DFT results

In2Zn3O6 (space group P1)
functional: r2SCAN
unit cell volume: 554.0 Å³
number of formula units Z: 4

VMnLiO4 (space group Cmcm)
functional: r²SCAN+U
volume of the conventional unit cell: 316.4 Å³
number of atoms in the cell: 28